Simulation summary

SrCaSn (Pnma, orthorhombic) by r²SCAN+rVV10 → formation energy -0.82 eV/atom
In2Al2N3P (010) (Cm, monoclinic), 3.5 Å film by DFT (PBEsol) → valence band maximum below the vacuum level 5.76 eV